| Formula | Space group | Method | Calculated onset–gap separation (E_onset − E_gap) [eV] | Direct absorption onset at α = 10 μm⁻¹ [eV] | Linear absorption coefficient (direct transitions, 589 nm) [per μm] | Theoretical maximum power conversion efficiency of a 0.5 μm thick solar cell from direct absorption [%] |
|---|---|---|---|---|---|---|
| EuInBr3 | Cmcm, no. 63 | r²SCAN+rVV10 shifted to the HSE06 gap | 0.15 | 3.29 | 0.00 | 8.5 |